Rb4ThPu3Se8 [R-3m] by r2SCAN+rVV10 → 6d-projected local density of states at the Fermi level per eV per thorium atom 0.10, 5f-projected local density of states at the Fermi level per eV per thorium atom 0.11, 6d-projected local density of states at the Fermi level per eV per plutonium atom 0.16, 5f-projected local density of states at the Fermi level per eV per plutonium atom 2.82, 4p-projected local density of states at the Fermi level per eV per selenium atom 0.023